Computed values

r2SCAN+U run on Ba6Ni5O15 (space group R32) finished: Cv (T = 50 K) = 112 J/(mol K), Cv (T = 100 K) = 242 J/(mol K), Cv (T = 200 K) = 419 J/(mol K), Cv (T = 298 K) = 515 J/(mol K), Cv (T = 600 K) = 608 J/(mol K), Cv (T = 1000 K) = 634 J/(mol K)
DFT (r2SCAN) run on Y10Ga3Si3 (space group P-62m) finished: E above hull = 10 meV per atom, energy of cohesion = 4.67 eV/atom, electronic DOS g(EF) = 0.45 per eV per atom, bare Sommerfeld coefficient = 17.1 mJ/(mol K²), density = 4.79 g/cm³
DFT (r2SCAN) run on MgTe (space group R3m) finished: lowest optical phonon frequency at Γ (imaginary shown as negative) = 37.69 cm-1, average linear CTE at 300 K = 6.022 ×10⁻⁶ K⁻¹, Grüneisen parameter at 300 K = 0.592, heat capacity at 300 K under constant pressure = 47.06 J/(mol K), entropy at 298.15 K = 74.86 J/(mol K) [measured: MgTe (phase not stated): standard entropy 74.5 J/(mol K) (298 K)]
DFT-PBEsol run on SrCu2O2 (space group I41/amd) finished: average linear CTE at 300 K = 12.78 ×10⁻⁶ K⁻¹, basal-plane linear expansion coefficient α⊥ at 300 K = 27.85 ×10⁻⁶ K⁻¹, linear thermal expansion coefficient parallel to the c axis at 300 K = -17.35 ×10⁻⁶ K⁻¹, Grüneisen parameter at 300 K = 1.172, heat capacity at 300 K under constant pressure = 108.05 J/(mol K), entropy at 298.15 K = 152.55 J/(mol K)
DFT (r2SCAN) run on CaMg5 (space group P6/mmm) finished: E above hull = 45 meV per atom, energy of cohesion = 1.79 eV/atom, electronic DOS g(EF) = 0.52 per eV per atom, bare Sommerfeld coefficient = 7.38 mJ/(mol K²), density = 1.68 g/cm³
PBEsol+DMFT run on Sc2Ru3Co (space group R-3m), +2% uniaxial strain along [0001] finished: Sommerfeld constant = 16.092 mJ/(mol K²)
DFT (r2SCAN) run on Zr4C2As (space group Cmcm) finished: E above hull = 42 meV per atom, energy of cohesion = 6.88 eV/atom, electronic DOS g(EF) = 0.29 per eV per atom, bare Sommerfeld coefficient = 4.76 mJ/(mol K²), density = 6.76 g/cm³
DFT (r2SCAN) run on Ba3Ce2UN6 (space group C2/m) finished: E above hull = 0.0 meV per atom, energy of cohesion = 5.35 eV/atom, electronic DOS g(EF) = 0.39 per eV per atom, bare Sommerfeld coefficient = 11.2 mJ/(mol K²), density = 7.70 g/cm³, ΔHf (incl. SOC) = -1.344 eV/atom
PET-MAD, harmonic, on a structure that the potential relaxed and DFT didn't run on Be2GeON2 (space group P-4m2) finished: first phononic band gap edge ratio from a machine-learned interatomic potential (upper/lower, 1 when there is no gap) = 1, EZP (ML potential) = 105.0 meV per atom, vibrational contribution to the entropy at T = 298 K (ML potential) = 55.2 J/(mol K)
DFT (r2SCAN) run on Ba3Sr4Ca (space group Immm) finished: E above hull = 6 meV per atom, energy of cohesion = 1.93 eV/atom, electronic DOS g(EF) = 0.60 per eV per atom, bare Sommerfeld coefficient = 11.28 mJ/(mol K²), density = 2.84 g/cm³
DFT (r2SCAN) run on Ba5Al5P (space group P-6m2) finished: E above hull = 40 meV per atom, energy of cohesion = 3.34 eV/atom, electronic DOS g(EF) = 0.20 per eV per atom, bare Sommerfeld coefficient = 5.3 mJ/(mol K²), density = 4.20 g/cm³
PBEsol+DMFT run on Rh3Ni7 (space group C2/m), -2% biaxial strain in the (100) plane finished: Sommerfeld constant = 83.96 mJ/(mol K²)